SnCa (space group Cmcm); r2SCAN; L* (CIELAB colour) 76; CIELAB a* 0.00; b* 5; CIELAB chroma C* 5